* CoTi2 (space group Cmcm): DFT (r2SCAN) unit cell volume 346.1 Å³, number of atoms in the cell 24, volume per atom 14.42 Å³
* Sr2ZnSn2OS6 (space group P-421m): DFT (r2SCAN) unit cell volume (Z = 2) 599.3 Å³